Q: What does PBEsol give for ReTa2W2 [No. 107]?
A: The frequency of the lowest Γ-point optical mode (negative values denote imaginary frequencies) is 105.9 cm-1.

Q: What does HSE06 give for chalcopyrite copper gallium sulfide (under biaxial strain of -0.75% in the (001) plane)?
A: The frequency of the lowest Γ-point optical mode (negative values denote imaginary frequencies) is 81.04 cm-1.

Q: What does r2SCAN give for zirconium monosulfide [No. 109]?
A: The frequency of the lowest Γ-point optical mode (negative values denote imaginary frequencies) is 161.5 cm-1.

Task: estimate the PBEsol result for Mo4Nb2TaTi [No. 166].
Answer: frequency of the lowest Γ-point optical mode (negative values denote imaginary frequencies) 128.4 cm-1, 300 K lattice-scattering resistivity in the basal plane 10.40 μΩ·cm, c-axis resistivity due to electron-phonon scattering at 300 K 10.23 μΩ·cm, EPC constant λ 0.508 and mean free path le of conduction electrons at 300 K 7.251 nm

Q: What does HSE06 give for Ca2Hf2La4NO [No. 139]?
A: The frequency of the lowest Γ-point optical mode (negative values denote imaginary frequencies) is -27.20 cm-1.

Q: What does PET-MAD-S 1.6 (machine-learned potential) give for HfCuGaAl [Pmmm]?
A: The frequency of the lowest Γ-point optical mode (negative values denote imaginary frequencies) is 95.72 cm-1.

Task: estimate the SevenNet-0 (machine-learned potential) result for IrRu2W [No. 123].
Answer: frequency of the lowest Γ-point optical mode (negative values denote imaginary frequencies) 78.56 cm-1

Q: What does LDA+SOC give for LiLuSTe [No. 156]?
A: The frequency of the lowest Γ-point optical mode (negative values denote imaginary frequencies) is 88.91 cm-1.

Q: What does PBEsol give for InMg2Ta [No. 123]?
A: The frequency of the lowest Γ-point optical mode (negative values denote imaginary frequencies) is 122.8 cm-1, the 300 K lattice-scattering resistivity in the basal plane is 11.72 μΩ·cm, the c-axis resistivity due to electron-phonon scattering at 300 K is 11.40 μΩ·cm, the EPC constant λ is 0.143 and the mean free path le of conduction electrons at 300 K is 17.44 nm.

Task: estimate the PBEsol result for η-AuSn4 [No. 68] ([100] axis strained uniaxially by -3%).
Answer: frequency of the lowest Γ-point optical mode (negative values denote imaginary frequencies) 34.30 cm-1

Task: estimate the SevenNet-0 (machine-learned potential) result for AsNbS [No. 71] ([001] axis strained uniaxially by +1.5%).
Answer: frequency of the lowest Γ-point optical mode (negative values denote imaginary frequencies) 63.23 cm-1

Q: What does HSE06 give for silver aluminium selenide [No. 166]?
A: The frequency of the lowest Γ-point optical mode (negative values denote imaginary frequencies) is 35.29 cm-1.